With r²SCAN with spin–orbit coupling, we obtain for conduction electrons in ZnSeO3·H2O (P2_1/c, No. 14) a 900 K Seebeck coefficient when doped to 1e+18 carriers per cubic centimeter of -825 μV/K, a 900 K Seebeck coefficient when doped to 1e+19 carriers per cubic centimeter of -627 μV/K, a 900 K Seebeck coefficient when doped to 1e+20 carriers per cubic centimeter of -428 μV/K and a 900 K Seebeck coefficient when doped to 1e+21 carriers per cubic centimeter of -229 μV/K.
Calculations on CaMgSe2 (R-3m, No. 166) with ωB97X yield a theoretical band-gap energy of 7.92 eV.
With r²SCAN, we obtain for AsNOU2 (P3m1, No. 156) a bandgap calculated with spin–orbit coupling (SOC) of 0.00 eV.
Calculations on CdHg3Te4 (I-42m) (+4.5% shear strain between [001] and [110]) with Stillinger-Weber (force field) yield a lowest zone-centre optic mode frequency (negative when imaginary) of 56.19 1/cm.
With r²SCAN0, we obtain for ZrS3 (P21/m) (remark: the highest of several in any direction) a zone-center LO phonon frequency of 571 1/cm.
With HSE06, we obtain for La2Sc2HfZrPt4 (C222) a near-Fermi-level density of states (DOS, window half-width ≈ 0.4 eV) of 0.697 states/eV per atom, a GH of 27.73 GPa, a Young's modulus E in the Hill approximation of 76.82 GPa, an ω_max(Γ) of the simulation cell of 269.7 1/cm, a VRH Poisson's ratio of 0.385 and a longitudinal sound speed in the polycrystalline material of 3.810 km s⁻¹.
With r²SCAN+rVV10, we obtain for a-SiN0.075 (density 2.264 g/cm³) (remark: a learned potential made the glass) a κ_min (Cahill-Pohl, 300 K) of 1.0 W m-1 K-1, a κ_min (Cahill-Pohl, high-T limit) of 1.3 W m-1 K-1, a longitudinal sound velocity of 7.69 km s⁻¹ and a S-wave velocity of 4.54 km s⁻¹.
Calculations on Ag2Ca (Cmcm, No. 63) with r²SCAN yield an unscreened intraband plasma energy of 5.36 eV, a lowest principal unscreened plasma frequency of 4.65 eV, a lowest plasmon frequency of 8.02 eV, a −ε1/ε2 at 633 nm of 1.7, a solar absorptance at zero transmittance of 23 % and a daylight transmission at 10 nm thickness of 46 %.
With r²SCAN with HSE06 band edges, we obtain for an O interstitial in zinc gallium oxide (Imma, No. 74) (remark: further charges may be stable) a ZPL energy for hole capture by the -1 charge state of 2.54 eV and a Franck–Condon relaxation energy on hole trapping by the -1 charge state of 1.94 eV.
Calculations on Ta5Nb5Rh2 (C2/m) with r²SCAN yield a ΔHf of -0.20 eV per atom.
Calculations on PaSb4ScSr2 (P2/m, No. 10) with r²SCAN shifted to the HSE06 gap with spin–orbit coupling yield a theoretical onset–gap separation (E_onset − E_gap) of 0.35 eV, a lowest photon energy with direct absorption coefficient α_dir ≥ 10 μm⁻¹ of 1.10 eV, a 589 nm absorption coefficient due to k-conserving transitions of 45 per μm and an ideal solar cell efficiency for a 0.5 μm thick absorber with direct absorption only of 5.3 %.
With r²SCAN, we obtain for AsCuNi (P4/nmm, No. 129) a R at λ = 450 nm of 43 %, a R at λ = 550 nm of 48 %, a R at λ = 633 nm of 54 % and a R at λ = 650 nm of 54 %.